Calculated properties

1. Li2CuSn intermetallic in F-43m: r²SCAN magnetic moment 0.00 μB per formula unit
2. TaWCo6 intermetallic in P-6m2: GGA-PBEsol (remark: doubtful) magnetic moment 0.04 μB per formula unit
3. TlIF6 in R-3: vdW-DF-cx magnetic moment 0.00 μB per formula unit
4. CuCoO2 delafossite: r2SCAN+U magnetic moment 0.00 μB per formula unit
5. sodium hexafluorozirconate in Pmn21: r²SCAN magnetic moment 0.00 μB per formula unit
6. VRuPtAu intermetallic in Pmmm: r²SCAN (remark: doubtful) magnetic moment 0.29 μB per formula unit
7. sodium strontium palladium hydride (NaSrPd2H4) in P4/mmm: r²SCAN magnetic moment 0.00 μB per formula unit
8. NaCo9Si4 in I4/mcm: r²SCAN magnetic moment 9.06 μB per formula unit
9. SrRuTeO6 in P312: r2SCAN0 (remark: other calculations of this phase find no net moment) magnetic moment 2.00 μB per formula unit
10. cobalt gold fluoride (CoAuF5) in C2/c: r2SCAN+U magnetic moment 0.00 μB per formula unit
11. rubidium chromium selenide (Rb2CrSe3) in Cmcm: r2SCAN+U magnetic moment 2.00 μB per formula unit
12. Cu3GeCl2F6 in C2/m: r2SCAN+U magnetic moment 1.00 μB per formula unit
13. cobalt aluminum germanide (CoAlGe) in P4/nmm: OFR2 magnetic moment 0.50 μB per formula unit
14. potassium gallium phosphide (K3GaP2) in Ibam: r²SCAN magnetic moment 0.00 μB per formula unit
15. indium aluminum fluoride (In3AlF6) in Immm: HSEsol magnetic moment 0.00 μB per formula unit
16. lithium yttrium sulfide (Li2Y2S3) in R-3m: GGA-PBEsol magnetic moment 0.00 μB per formula unit